First-principles data

When columbium (Nb) in Im-3m is calculated with r2SCAN+rVV10, the volume of the conventional unit cell is 35.79 Å³ and the number of atoms in the cell is 2.
When NaFeSe2 in I-4m2 is calculated with MACE-MPA-0 (machine-learned potential) (remark: not the ground state), the volume of the conventional unit cell is 180.5 Å³ and the number of formula units Z is 2.
We ran DFT (PBE) on Mo2Nb2CN3 in P3m1 and found that its unit cell volume (8 atoms) is 85.30 Å³.
We ran DFT-LDA on BaMgTe2 in R-3m and found that its volume of the conventional unit cell (hexagonal axes) is 391.2 Å³ and its number of atoms in the cell is 12.
When Cu3N in Pm-3m is calculated with SevenNet-l3i5 (machine-learned potential), the cell volume is 55.42 Å³, the number of formula units Z is 1 and the volume per atom is 13.86 Å³.
When Li2CaSiSe4 in I-42m is calculated with r2SCAN+rVV10, the unit cell volume (Z = 2) is 354.7 Å³.
We ran DFT-LDA on ordered GaP0.25As0.75 in Pc and found that its volume of the conventional unit cell is 344.8 Å³ and its number of atoms in the cell is 16.
When Ga2AlAs3 in P3m1 is calculated with PET-MAD-S 1.6+D3(BJ) (machine-learned potential), the volume of the conventional unit cell (6 atoms) is 134.9 Å³ and the volume per atom is 22.49 Å³.
We ran r2SCAN+U on Ca4MnFe3O10 in P2_1/c and found that its volume of the unit cell (Z = 2) is 445.7 Å³ and its volume per atom is 12.38 Å³.
When Ag2BiO4 in I4_1/a is calculated with HSE06 hybrid DFT, the unit-cell volume is 371.0 Å³ and the number of formula units Z is 4.
We ran PET-OMat-S+D3(BJ) (machine-learned potential) on ordered In0.125Ga0.875Se0.875S0.125 in P3m1 and found that its conventional cell volume is 395.5 Å³ and its number of atoms in the cell is 16.
When Bi2NiO6 in P4_2/mnm is calculated with HSEsol, the conventional cell volume is 218.0 Å³ and the number of atoms in the cell is 18.
When Sn6S2PoTe3 in C2/m is calculated with SOGGA, the unit cell volume is 678.1 Å³ and the number of formula units Z is 2.
We ran r2SCAN meta-GGA on diamond cubic elemental silicon in Fd-3m and found that its unit cell volume is 160.9 Å³ and its number of atoms in the cell is 8.
We ran r2SCAN+rVV10 on Na2GeS3 in P2_1/c and found that its unit cell volume is 546.5 Å³ and its number of atoms in the cell is 24.
When Pd3Au2Hg2Cd4 in I4/mmm is calculated with r2SCAN meta-GGA, the unit cell volume (22 atoms) is 403.3 Å³.
When Cs2Ga2BiAsO in Cm is calculated with r2SCAN meta-GGA, the unit cell volume is 417.2 Å³ and the number of atoms in the cell is 14.
When HfTaRe in P4/nmm is calculated with r2SCAN meta-GGA, the cell volume V (Z = 2) is 107.8 Å³.
We ran DFT (PBEsol) on niobium(IV) oxide (NbO2) in Pa-3 and found that its volume of the conventional unit cell (Z = 4) is 127.3 Å³.
We ran DFT (PBE) on CoAl in P-6m2 and found that its cell volume V (2 atoms) is 24.59 Å³.
We ran r2SCAN meta-GGA on Al2Ge2O7 in C2/c and found that its conventional cell volume is 504.2 Å³, its number of formula units Z is 4 and its volume per atom is 11.46 Å³.
We ran r2SCAN meta-GGA on Al5P2As3 in Cm and found that its unit cell volume is 438.2 Å³ and its number of formula units Z is 2.
When Zr6MnTe2 in P-62m is calculated with r2SCAN meta-GGA, the volume of the conventional unit cell is 194.6 Å³ and the number of formula units Z is 1.
When Fe2MnPd2Ni3 in Pmm2 is calculated with PET-OMat-S (machine-learned potential) (remark: not the ground state), the cell volume V (8 atoms) is 102.0 Å³.
We ran optPBE-vdW on ordered BaS0.2Se0.8 in Immm and found that its unit cell volume is 724.8 Å³ and its number of atoms in the cell is 20.
When NbWS4 in P2/m is calculated with BEEF-vdW, the unit cell volume (6 atoms) is 121.5 Å³ and the volume per atom is 20.25 Å³.
When YV5Al7 in Imm2 is calculated with DFT (PBE), the conventional cell volume is 426.9 Å³, the number of atoms in the cell is 26 and the volume per atom is 16.42 Å³.
When Ba4CuAuSi6 in Fmm2 is calculated with SevenNet-0 (machine-learned potential), the volume of the conventional unit cell (48 atoms) is 1250 Å³.
When La3YSb4 in Cmmm is calculated with DFT (PBEsol), the unit cell volume (16 atoms) is 517.2 Å³.
We ran r2SCAN meta-GGA on dicobalt phosphide (Co2P) in Fm-3m and found that its volume of the unit cell (Z = 4) is 133.1 Å³.
When SrLa2SnO6 in R3 is calculated with HSE06 hybrid DFT, the cell volume (hexagonal axes) is 472.8 Å³ and the number of atoms in the cell is 30.
When Ni3Cu4Al5 in Cmm2 is calculated with EAM (force field), the volume of the unit cell is 345.7 Å³, the number of atoms in the cell is 24 and the volume per atom is 14.40 Å³.